PBEsol+DMFT gives CoCu3Pt4 in P4/mmm an electronic specific-heat coefficient γ of 74.152 mJ/(mol K²).
PBEsol+DMFT gives a (11-20) slab of VZrCN in R-3m, No. 166 (film thickness 6.2 Å) an electronic specific-heat coefficient γ of 7.616 mJ/(mol K²).
PBEsol+DMFT predicts that rock-salt TiN has an electronic specific-heat coefficient γ of 2.334 mJ/(mol K²). Measurements on TiN (Fm-3m) find a Sommerfeld coefficient of 3.3 mJ/(mol K²) (B1, low-temperature specific heat).
PBEsol+DMFT predicts that a (010) slab of CuClI in P-1, No. 2 (film thickness 11.7 Å) has an electronic specific-heat coefficient γ of 3.543 mJ/(mol K²).
PBEsol+DMFT gives NbGeP in P4/nmm an electronic specific-heat coefficient γ of 2.307 mJ/(mol K²).
PBEsol+DMFT gives GdRhGa in P-62m an electronic specific-heat coefficient γ of 4.992 mJ/(mol K²).
PBEsol+DMFT predicts that a slab cut parallel to the (10-10) plane of CoNiGe (roughly 11 angstroms thick, using the ordered phase's crystallographic axes) has an electronic specific-heat coefficient γ of 22.761 mJ/(mol K²).
PBEsol+DMFT gives ordered Hf0.5Ti0.5Ir2Zn in P4/mmm, No. 123 an electronic specific-heat coefficient γ of 0.940 mJ/(mol K²).
PBEsol+DMFT gives Pt4Pd4Ga in I4/mmm (on the lattice of Pt4Ni4Ga) an electronic specific-heat coefficient γ of 20.556 mJ/(mol K²).
PBEsol+DMFT gives NbCrN in P4/nmm (-1% uniaxial strain along [001]) an electronic specific-heat coefficient γ of 3.111 mJ/(mol K²).
PBEsol+DMFT predicts that ScRuCo2C in P4/mmm, No. 123 (ε_biax = -1% in the (001) plane) has an electronic specific-heat coefficient γ of 15.465 mJ/(mol K²).
PBEsol+DMFT predicts that Ni4Au in R-3m, No. 166 (under 4 GPa) has an electronic specific-heat coefficient γ of 123.40 mJ/(mol K²).
PBEsol+DMFT gives ordered Ta0.625Nb0.375 in Im-3m, No. 229 an electronic specific-heat coefficient γ of 3.283 mJ/(mol K²).
PBEsol+DMFT gives the (010) surface of Sr2Ni2As2N in C2/m (4.0 Å film) an electronic specific-heat coefficient γ of 18.403 mJ/(mol K²).
PBEsol+DMFT gives HfTi2Te6 in P-31m, No. 162 an electronic specific-heat coefficient γ of 10.188 mJ/(mol K²).
PBEsol+DMFT gives FeCo3B4 in Pm, No. 6 ([010] axis strained uniaxially by -0.75%) an electronic specific-heat coefficient γ of 30.424 mJ/(mol K²).
PBEsol+DMFT gives ScNi2Ga in Cmcm, No. 63 an electronic specific-heat coefficient γ of 6.048 mJ/(mol K²).
PBEsol+DMFT gives ordered Hf0.5Zr1.5MoSi2 in Amm2, No. 38 (ε_biax = -2% in the (001) plane) an electronic specific-heat coefficient γ of 3.915 mJ/(mol K²).
PBEsol+DMFT predicts that a (110) slab of FePdAl2 in P4/mmm, No. 123 (film thickness 6.2 Å) has an electronic specific-heat coefficient γ of 21.868 mJ/(mol K²).
PBEsol+DMFT predicts that Ta12Cr in R-3m, No. 166 has an electronic specific-heat coefficient γ of 23.09 mJ/(mol K²).
PBEsol+DMFT predicts that a (010) slab of Sc3Ir2Co in Cmmm, No. 65 (film thickness 13.4 Å) has an electronic specific-heat coefficient γ of 16.926 mJ/(mol K²).
PBEsol+DMFT gives Pt2NiSi2 in P3m1, No. 156 an electronic specific-heat coefficient γ of 8.050 mJ/(mol K²).
PBEsol+DMFT predicts that C15 NbCo2 in Fd-3m has an electronic specific-heat coefficient γ of 14.562 mJ/(mol K²). As measured, it has a Sommerfeld coefficient of 18.9 mJ/(mol K²) (MgCu2 type).
PBEsol+DMFT predicts that CoRhAs2 in Pmn21, No. 31 has an electronic specific-heat coefficient γ of 6.824 mJ/(mol K²).
PBEsol+DMFT predicts that Co3Ga in I4/mmm has an electronic specific-heat coefficient γ of 88.84 mJ/(mol K²).
PBEsol+DMFT predicts that NiSi2P3 in Cc has an electronic specific-heat coefficient γ of 7.620 mJ/(mol K²).
PBEsol+DMFT predicts that tetragonal SrCuO2 (ε_biax = +0.8% in the (001) plane) has an electronic specific-heat coefficient γ of 2.808 mJ/(mol K²).
PBEsol+DMFT gives TiVN2 in R-3m, No. 166 an electronic specific-heat coefficient γ of 10.212 mJ/(mol K²).
PBEsol+DMFT predicts that a slab cut parallel to the (10-10) plane of Mg2Co3Ga (roughly 8 angstroms thick, using the ordered phase's crystallographic axes) has an electronic specific-heat coefficient γ of 85.14 mJ/(mol K²).
PBEsol+DMFT predicts that MoPt2-type VPt2 in Immm, No. 71 has an electronic specific-heat coefficient γ of 6.282 mJ/(mol K²).
PBEsol+DMFT gives CsCl-type RhIn in Pm-3m, No. 221 an electronic specific-heat coefficient γ of 4.450 mJ/(mol K²).
PBEsol+DMFT predicts that C14H16Cu2N8S4 in P-1 (at 1.5 GPa) (remark: doubtful: the differences between the cells may be largely numerical noise or rounding) has an electronic specific-heat coefficient γ of 25.87 mJ/(mol K²).